DFT results

[DFT (PBEsol)] MnRh2Ga (Fm-3m): calculated energy gap = 0.00 eV
[r2SCAN meta-GGA] Ti2CTe (R3m): occupation n_3d per Ti atom = 2.9, centre of gravity of the occupied Ti 3d states with respect to the Fermi energy = -2.66 eV, occupation n_2p per C atom = 3.4, centre of gravity of the occupied C 2p states with respect to the Fermi energy = -3.58 eV, occupation n_5s per Te atom = 1.7, centre of gravity of the occupied Te 5s states with respect to the Fermi energy = -12.63 eV
[DFT-LDA] SrV3O8 (C2/m), (110) surface, 9.3 Å film: magnetization M = 0.08 μ_B/atom
[HSE06+SOC] Sr6YRh(BO3)6 (R-3), holes (remark: The holes are so heavy that they may hop rather than move in bands, which the calculation assumes): Seebeck coefficient S at T = 600 K and doping concentration 1e+18 cm⁻³ = 759 μV/K, Seebeck coefficient S at T = 600 K and doping concentration 1e+19 cm⁻³ = 560 μV/K, Seebeck coefficient S at T = 600 K and doping concentration 1e+20 cm⁻³ = 361 μV/K, Seebeck coefficient S at T = 600 K and doping concentration 1e+21 cm⁻³ = 154 μV/K
[r²SCAN+U] RbLiUCl5 (C2/c): minimum lithium–chlorine bond distance d_min = 2.38 Å, minimum uranium–chlorine bond distance d_min = 2.77 Å, minimum rubidium–chlorine bond distance d_min = 3.24 Å
[HSE06+SOC] Cs3GeF7 (P4/mbm), negative charge carriers (e⁻): (S²σ/τ)_max at T = 300 K = 3.0 ×10¹⁰ W/(m K² s), (S²σ/τ)_max at T = 600 K = 8.1 ×10¹⁰ W/(m K² s), (S²σ/τ)_max at T = 900 K = 14 ×10¹⁰ W/(m K² s)
[HSE06 hybrid DFT] NaGeCl3 (R3c): calculated energy gap = 4.76 eV
[r2SCAN meta-GGA] Mg5Ga4Bi (P4/mmm): ρ_calc = 4.97 g/cm3
[r²SCAN shifted to the HSE06 gap] Fr2NbF6 (C2/m): principal refractive index at 589 nm (axis nearly normal to the ab plane) = 1.57, real part of the refractive index for E ∥ b at 589 nm = 1.59, n (λ = 589 nm, E at 7° to a) = 1.60
[r2SCAN meta-GGA] ScSi–Ga2AsSb(001) interface: interfacial energy per unit area (γ_int) = -0.73 J m⁻²
[r²SCAN+rVV10] Mg(10-10) grown on ThNi2(10-11): ideal work of separation = 2.24 J m⁻², minimum atom–atom distance between film and substrate = 2.51 Å, CPD = 0.290 eV
[r2SCAN meta-GGA] Sc(Se2O6)(SeO3) (Cc): occupation n_3d per Sc atom = 1.1, centre of gravity of the occupied Sc 3d states with respect to the Fermi energy = -3.87 eV, occupation n_4p per Se atom = 1.8, centre of gravity of the occupied Se 4p states with respect to the Fermi energy = -5.57 eV, occupation n_2p per O atom = 4.8, centre of gravity of the occupied O 2p states with respect to the Fermi energy = -3.01 eV
[r2SCAN meta-GGA] Zn3ZrO5 (Pc): ρ_calc = 5.81 g/cm3, E_hull (compound itself excluded from the hull) = 29 meV per atom, atomization energy per atom = 5.01 eV atom⁻¹
[r2SCAN meta-GGA] Ca2PdAuAl4(100) slab (Amm2), outermost layer half a layer of CaAu, subsurface Al: scalar surface stress ½ Tr f (positive if tensile) = 1.2 N/m
[r2SCAN meta-GGA] HfFeAl5 (P4/mmm), under 10 GPa pressure: lattice parameter a = 3.983 Å, c-axis length = 6.509 Å, ρ_calc = 5.938 g/cm3, mean nearest-neighbor separation = 2.488 Å, minimum distance from Fe to its nearest neighbors = 2.356 Å, longest Fe–neighbour distance in the first coordination sphere = 2.356 Å
[r2SCAN meta-GGA] ScMnGa (P63/mmc): occupation n_4p per Ga atom = 2.9, centre of gravity of the occupied Ga 4p states with respect to the Fermi energy = -2.30 eV
[r2SCAN meta-GGA] ordered Hf0.5Zr0.5RhBi (Pm): band gap pressure coefficient = 53.4 meV/GPa, calculated change in band gap per unit volumetric strain = -7.29 eV, calculated change in the smallest direct energy gap per unit volumetric strain = -7.29 eV, bulk modulus of elasticity = 136 GPa
[r²SCAN+U] LiFe2F6 (P42/mnm): electron DOS mass mde = 39 m0, effective conduction band density of states (300 K) = 6.1e+21 cm^-3, energy distance to the next-lowest conduction band with the same spin orientation = 1.62 eV, DOS effective mass m*_DOS (holes) = 23 m0, Nv at 300 K = 2.8e+21 cm^-3, VB1–VB2 splitting in the spin channel of the VBM = 2.61 eV
[r2SCAN meta-GGA] KTlO2 (R-3m): ⟨q_Bader⟩(K) = 0.82 e, ⟨q_Bader⟩(Tl) = 1.50 e, ⟨q_Bader⟩(O) = -1.16 e
[r²SCAN+DMFT at 600 K with a fixed double counting] Co7NiSi16 (Fm-3m): share of the density of states projected onto magnetic ions at the poorer gap edge in dynamical mean-field theory (0 if there is no gap or a wide band sets it) = 0.00 %
[r²SCAN+rVV10] K2Sc2US6 (C2/m): ⟨q_Bader⟩(K) = 0.82 e, ⟨q_Bader⟩(Sc) = 1.88 e, ⟨q_Bader⟩(U) = 2.13 e, ⟨q_Bader⟩(S) = -1.26 e
[r²SCAN+rVV10] amorphous Si0.68Ca0.32O0.517N0.775 (remark: a learned potential made the glass): density d = 2.94 g/cm3
[r²SCAN+rVV10] Ta3Bi (Pm-3n): magnetization M = 0.00 μ_B/atom
[r2SCAN meta-GGA] ordered Pb2MgS1.5Se1.5 (C2/m) (remark: doubtful): conduction-band effective mass = 0.24 m0